Compound & Symmetry & System & Functional & Softest optical mode frequency at q = 0 (negative if unstable) [cm^-1] \\
\hline
Pt3Au6ZnHg2 & Cmm2 & -2% isotropic strain within the (100) plane & PET-OMat-S (machine-learned potential) & 40.55 \\